First-principles data

[r2SCAN] Ni2PtSi2 in P4/mbm: ΔH_f = -0.49 eV atom⁻¹
[PBEsol+D3(BJ)] ordered GaSe₀.₇₅S₀.₂₅ in Cm, Cm order with 44% unlike pairs (remark: doubtful: it includes the strain energy of another functional's geometry): ΔH_f = -0.55 eV atom⁻¹
[r2SCAN+rVV10] ZrTiBi4 in I422: ΔH_f = -0.28 eV atom⁻¹
[r2SCAN] Ta₄C₃P in R3̄m: ΔH_f = -0.69 eV atom⁻¹
[r2SCAN] Ca₃Ga₂Si₄ in C2/m: ΔH_f = -0.47 eV atom⁻¹
[r2SCAN+D3(BJ)] ZrPtSSe₃ in Cm: ΔH_f = -1.00 eV atom⁻¹
[PBEsol] Zr₃Ti₃CuSe₂ in P6̄2m: ΔH_f = -0.75 eV atom⁻¹
[r2SCAN+rVV10] La₃BiTe₂ in P3̄m1: ΔH_f = -1.67 eV atom⁻¹
[r2SCAN+rVV10] BiSc(BO₃)₂ in R3̄: ΔH_f = -2.68 eV atom⁻¹
[WC] CaTiS3 in Pm-3m: ΔH_f = -1.44 eV atom⁻¹
[HSE06+D3] 15R-ZnS in R3m: ΔH_f = -0.96 eV atom⁻¹ [lab value: ZnS (F-43m): formation enthalpy = -205.98 kJ/mol, or -1.0674 eV/atom (298 K, more stable of two crystalline forms)]
[r2SCAN] Hf₄Mo₂C₃As₃ in C2/c: ΔH_f = -0.82 eV atom⁻¹
[r2SCAN] Ba₂Zr₂S₅ in P4/mmm: ΔH_f = -2.02 eV atom⁻¹
[SOGGA] TiPtGe in P63mc: ΔH_f = -0.83 eV atom⁻¹
[r2SCAN+rVV10] NaScGa2I6 in R3: ΔH_f = -0.94 eV atom⁻¹
[LDA] MgO₂ in Cmcm: ΔH_f = -1.84 eV atom⁻¹ [lab value: MgO2 (Pa-3): formation enthalpy = -622 kJ/mol, or -2.15 eV/atom (298 K)]